- junction between MgSSe (Se fraction 0.1875) and GeSn (Sn fraction 0.09375), coherently strained to (110)-oriented Ge: HSE06 with spin–orbit coupling valence band step from Ge₀.₉₀₆₂₅Sn₀.₀₉₃₇₅ to MgS₀.₈₁₂₅Se₀.₁₈₇₅ -3.155 eV, calculated bandgap of MgS₀.₈₁₂₅Se₀.₁₈₇₅ 4.116 eV, calculated bandgap of Ge₀.₉₀₆₂₅Sn₀.₀₉₃₇₅ 0.364 eV
- monoclinic ZnAg₂La (space group C2/c, No. 15): PET-OMat-S (machine-learned potential) (remark: without LO-TO splitting) highest Γ-point phonon frequency 176 cm^-1
- Pt3O4 (space group Pm-3n): r²SCAN ħω_p 3.36 eV, root mean square (RMS) electron velocity on the Fermi surface 3.01 ×10⁵ m/s, figure of merit ρ0λ 16.6 ×10⁻¹⁶ Ω m²
- amorphous Ga₀.₅Zr₀.₅O₁.₅N₀.₁₇/GaN interface: r²SCAN with hybrid band edges (remark: a learned potential made the glass; this method failed a lab check: barrier for electrons) electron barrier height 1.41 eV
- trigonal InSc₄N₅ (space group P3m1, No. 156): r²SCAN density 4.99 g/cm3, energy above the lowest-energy combination of other phases 74 meV per atom, cohesive energy 5.93 eV per atom, DOS(EF) 0.05 per eV per atom
- monoclinic BaPdSe₂O₆ (space group C2/c, No. 15), 300 K: r²SCAN 50% thermal conductivity accumulation frequency 40 cm^-1, 90% thermal conductivity accumulation frequency 264 cm^-1
- CaCuP (space group P63/mmc), Mg on Cu's site, in the growth that favours it most: r²SCAN with HSE06 band edges E_form at the VBM (q = +1) 1.16 eV, E_form at the VBM (q = 0) 1.53 eV
- Ta3B4 (space group Immm): r²SCAN average Bader volume of Ta 12.3 Å^3, average Bader volume of B 8.8 Å^3
- orthorhombic AlAuNb₄ (space group Cmmm, No. 65): r²SCAN electron occupation of the 4d subshell per niobium atom 4.3, barycentre of the filled part of the Nb 4d band referenced to the Fermi energy -1.98 eV, electron occupation of the 5d subshell per gold atom 9.5, barycentre of the filled part of the Au 5d band referenced to the Fermi energy -5.69 eV, electron occupation of the 3p subshell per aluminum atom 2.4, barycentre of the filled part of the Al 3p band referenced to the Fermi energy -3.30 eV
- trigonal Ti₉O₂N₄ (space group P3̄c1, No. 165): r²SCAN O-site Vzz -1.21 ×10²¹ V/m², O-site field-gradient asymmetry parameter 0.00, modulus of the oxygen nuclear quadrupole coupling e²Qq/h 0.747 MHz, highest pure quadrupole resonance frequency of oxygen 0.224 MHz
- Ba3Fe2O5Te (space group P4/mmm): r²SCAN shifted to the HSE06 gap long-wavelength refractive index 2.44, optical dielectric constant 5.94, n(589 nm) 2.57, double refraction at long wavelengths 0.022, birefringence at 589 nm 0.124, energy at which direct absorption first reaches 1 per micrometre 1.28 eV
- MnH2I5 (space group P1): r²SCAN+U+rVV10 shifted to the HSE06 gap calculated energy difference ΔE (absorption onset minus band gap) 0.21 eV, energy at which direct absorption first reaches 10 per micrometre 1.07 eV, ideal solar conversion efficiency of a 0.5 micron thick PV cell without phonon-assisted absorption 20.6 %
- trigonal Mg₂SrSb₂ (space group P3̄m1, No. 164): HSE06 with spin–orbit coupling relaxation-time-normalized electrical conductivity of the undoped crystal parallel to the a axis at 600 K 4.6e-05 ×10¹⁸ per Ω m s, relaxation-time-normalized electrical conductivity of the undoped crystal parallel to the a axis at 900 K 0.0051 ×10¹⁸ per Ω m s, relaxation-time-normalized electrical conductivity of the undoped crystal parallel to the c axis at 600 K 2.2e-05 ×10¹⁸ per Ω m s, relaxation-time-normalized electrical conductivity of the undoped crystal parallel to the c axis at 900 K 0.0024 ×10¹⁸ per Ω m s
- rhombohedral RhLa₆O₁₂ (space group R3̄, No. 148), 300 K: r²SCAN third-order anharmonic force in classically sampled thermal configurations as a percent of the harmonic force 16, percent 4-phonon contribution to τ⁻¹ of heat-carrying phonons 5, coherences' conductivity κC as a percentage of total lattice thermal conductivity 11
- 10H-ZnS (space group P6₃mc, No. 186): r²SCAN Fröhlich polaron constant α of conduction electrons 0.533, Eb (electron polaron) 23 meV, polaron mass for electrons 0.22 m_0, average ħω_LO 42 meV
- tetragonal Ga₅AgS₈ (space group P4̄2m, No. 111): r²SCAN density 3.88 g/cm3, energy above the lowest-energy combination of other phases 6 meV per atom, cohesive energy 3.66 eV per atom